Simulation summary

CaMgSn2O6 (R3, rhombohedral) by r²SCAN => unit cell volume (hexagonal axes, Z = 3) 366.9 Å³
ZrTi2N3 (Immm) by PET-OMAD-S (machine-learned potential) => unit cell volume 122.2 Å³, number of atoms in the cell 12, volume per atom 10.18 Å³